Calculated properties

Formula  Space group  System  observed  Functional  Result
Br1 Cl5 Na6  C2/m  -  -  HSE  theoretical minimum direct band gap 6.17 eV; theoretical band gap with SOC 6.08 eV
tantalum dinitride (TaN2)  C2/m  spin-restricted  -  r²SCAN  theoretical minimum direct band gap 1.58 eV
Al2 Cu1 N4 P1  I-42m  -  -  HSE  theoretical minimum direct band gap 4.07 eV
CdIn2Se4  P-42m  -  smallest direct gap = 1.72 eV (pseudocubic, 300 K, optical)  r2SCAN+rVV10  theoretical minimum direct band gap 1.35 eV